crystal	symmetry	experimental value	functional	result
NiTeO3	Pnma	-	r²SCAN+U+rVV10	modulus of elasticity in shear 70 GPa; elastic modulus 177 GPa
Ga2Pd4Y3	C2/m, monoclinic	-	DFT-r2SCAN	modulus of elasticity in shear 18.5 GPa; elastic modulus 52.3 GPa; Poisson's ratio σ 0.41; mass per unit volume 7.70 g/cm3; bulk modulus 92.1 GPa; universal anisotropic index 2.1
Bi12LaRu4	Im-3, cubic	-	r²SCAN+rVV10	modulus of elasticity in shear 40.5 GPa; elastic modulus 105 GPa; Poisson's ratio σ 0.30; mass per unit volume 11.2 g/cm3; bulk modulus 87.8 GPa; universal anisotropic index 0.78
B6Ti5	Cmmm, orthorhombic	-	DFT-r2SCAN	modulus of elasticity in shear 218 GPa; elastic modulus 495 GPa; Poisson's ratio σ 0.14; mass per unit volume 4.59 g/cm3; bulk modulus 226 GPa; universal anisotropic index 0.10
Y2ZnSb	Amm2	-	r²SCAN+rVV10	modulus of elasticity in shear 46.1 GPa; elastic modulus 114 GPa; Poisson's ratio σ 0.24; mass per unit volume 6.04 g/cm3; bulk modulus 73.4 GPa; universal anisotropic index 0.76
Gd3As2Te	C2/m	-	DFT-r2SCAN	modulus of elasticity in shear 47 GPa; elastic modulus 116 GPa
P12Ru19Y5	P-62m, hexagonal	-	DFT-r2SCAN	modulus of elasticity in shear 95.0 GPa; elastic modulus 249 GPa; Poisson's ratio σ 0.31; mass per unit volume 8.54 g/cm3; bulk modulus 222 GPa; universal anisotropic index 0.27
GaNi4Y4	C2/m, monoclinic	-	DFT-r2SCAN	modulus of elasticity in shear 22.5 GPa; elastic modulus 62.3 GPa; Poisson's ratio σ 0.38; mass per unit volume 6.34 g/cm3; bulk modulus 88.5 GPa; universal anisotropic index 1.1
MoPt8	I4/mmm	-	DFT-r2SCAN	modulus of elasticity in shear 85.4 GPa; elastic modulus 232 GPa; Poisson's ratio σ 0.36; mass per unit volume 20 g/cm3; bulk modulus 276 GPa; universal anisotropic index 0.27
CaO8Ti4	P-1, triclinic	-	r²SCAN+U	modulus of elasticity in shear 52.1 GPa; elastic modulus 131 GPa; Poisson's ratio σ 0.26; mass per unit volume 3.45 g/cm3; bulk modulus 80.6 GPa; universal anisotropic index 2.9
HfRhPtIn	I-4m2	-	DFT-r2SCAN	modulus of elasticity in shear 71.1 GPa; elastic modulus 190 GPa; Poisson's ratio σ 0.33; mass per unit volume 14.4 g/cm3; bulk modulus 190 GPa; universal anisotropic index 0.91
InGaWO6	P-31c	-	DFT-r2SCAN	modulus of elasticity in shear 77.6 GPa; elastic modulus 204 GPa; Poisson's ratio σ 0.31; mass per unit volume 7.54 g/cm3; bulk modulus 176 GPa; universal anisotropic index 0.20
Nb5Ti	C2/m, monoclinic	-	DFT-r2SCAN	modulus of elasticity in shear 26.6 GPa; elastic modulus 75.7 GPa; Poisson's ratio σ 0.42; mass per unit volume 7.94 g/cm3; bulk modulus 163 GPa; universal anisotropic index 2.5
KCeGeSe4	P21	KCeGeSe4 (monoclinic): density = 4.57 g/cm³ (calculated from X-ray cell)	r²SCAN+rVV10	modulus of elasticity in shear 13.9 GPa; elastic modulus 35.0 GPa; Poisson's ratio σ 0.26; mass per unit volume 4.62 g/cm3; bulk modulus 23.2 GPa; universal anisotropic index 0.66
AuLa2NNi	P4/mmm, tetragonal	-	DFT-r2SCAN	modulus of elasticity in shear 34.4 GPa; elastic modulus 92.8 GPa; Poisson's ratio σ 0.35; mass per unit volume 8.90 g/cm3; bulk modulus 101 GPa; universal anisotropic index 0.35
Ta3WMo	C2/m	-	DFT-r2SCAN	modulus of elasticity in shear 78.7 GPa; elastic modulus 212 GPa; Poisson's ratio σ 0.35; mass per unit volume 16.1 g/cm3; bulk modulus 236 GPa; universal anisotropic index 0.49
orthorhombic B12C2Mg	-	-	DFT-r2SCAN	modulus of elasticity in shear 227 GPa; elastic modulus 514 GPa
Bi2Co2NbSc	Pmn21, orthorhombic	-	DFT-r2SCAN	modulus of elasticity in shear 67.5 GPa; elastic modulus 172 GPa; Poisson's ratio σ 0.27; mass per unit volume 9.82 g/cm3; bulk modulus 125 GPa; universal anisotropic index 0.23
Ag2CaSn	Fm-3m, cubic	-	DFT-r2SCAN	modulus of elasticity in shear 19.4 GPa; elastic modulus 52.8 GPa; Poisson's ratio σ 0.36; mass per unit volume 7.24 g/cm3; bulk modulus 64.4 GPa; universal anisotropic index 4.8
N5Sc5Si4	P4/mmm, tetragonal	-	DFT-r2SCAN	modulus of elasticity in shear 105 GPa; elastic modulus 259 GPa
Al2Au2Ce	P4/nmm, tetragonal	-	DFT-r2SCAN	modulus of elasticity in shear 40.9 GPa; elastic modulus 108 GPa; Poisson's ratio σ 0.32; mass per unit volume 9.57 g/cm3; bulk modulus 101 GPa; universal anisotropic index 0.40
AgCu2Sc	Fm-3m, cubic	-	DFT-r2SCAN	modulus of elasticity in shear 26.0 GPa; elastic modulus 72.3 GPa; Poisson's ratio σ 0.39; mass per unit volume 7.59 g/cm3; bulk modulus 113 GPa; universal anisotropic index 11
Al2CGa	R-3m, rhombohedral	-	DFT-r2SCAN	modulus of elasticity in shear 59.3 GPa; elastic modulus 151 GPa; Poisson's ratio σ 0.27; mass per unit volume 3.85 g/cm3; bulk modulus 110 GPa; universal anisotropic index 6.6
CuGdSn	P63mc, hexagonal	-	DFT-r2SCAN	modulus of elasticity in shear 54.5 GPa; elastic modulus 134 GPa; Poisson's ratio σ 0.23; mass per unit volume 8.56 g/cm3; bulk modulus 80.3 GPa; universal anisotropic index 0.24
Nb2NiZn3	P63/mmc, hexagonal	-	DFT-r2SCAN	modulus of elasticity in shear 94.2 GPa; elastic modulus 238 GPa; Poisson's ratio σ 0.26; mass per unit volume 8.59 g/cm3; bulk modulus 168 GPa; universal anisotropic index 0.02
ordered Mg0.5Cd0.5O	Pna21, orthorhombic	-	DFT-r2SCAN	modulus of elasticity in shear 32.2 GPa; elastic modulus 88.5 GPa
Ca8Pd2Sn	C2/m, monoclinic	-	DFT-r2SCAN	modulus of elasticity in shear 8.9 GPa; elastic modulus 24.5 GPa; Poisson's ratio σ 0.37; mass per unit volume 3.16 g/cm3; bulk modulus 30.7 GPa; universal anisotropic index 16
alpha-V2O5	Pmmn	density = 3.4 g/cm³ (α), bulk modulus = 50 GPa	r²SCAN+rVV10	modulus of elasticity in shear 39.7 GPa; elastic modulus 102 GPa; Poisson's ratio σ 0.28; mass per unit volume 3.50 g/cm3; bulk modulus 47.4 GPa; universal anisotropic index 3.0
Al4Ni2Sc3	P-6, hexagonal	-	DFT-r2SCAN	modulus of elasticity in shear 60.1 GPa; elastic modulus 152 GPa; Poisson's ratio σ 0.26; mass per unit volume 4.01 g/cm3; bulk modulus 106 GPa; universal anisotropic index 2.3
Cu2Pt5Zr	I4/mmm, tetragonal	-	DFT-r2SCAN	modulus of elasticity in shear 80.3 GPa; elastic modulus 215 GPa; Poisson's ratio σ 0.34; mass per unit volume 16.7 g/cm3; bulk modulus 223 GPa; universal anisotropic index 1.3
S2Se4TaW2	R3m, rhombohedral	-	r²SCAN+rVV10	modulus of elasticity in shear 36.1 GPa; elastic modulus 88.6 GPa; Poisson's ratio σ 0.23; mass per unit volume 8.47 g/cm3; bulk modulus 41.1 GPa; universal anisotropic index 5.0
As2La2O2PdRh	P-4m2, tetragonal	-	DFT-r2SCAN	modulus of elasticity in shear 40.1 GPa; elastic modulus 105 GPa; Poisson's ratio σ 0.31; mass per unit volume 7.48 g/cm3; bulk modulus 90.8 GPa; universal anisotropic index 0.38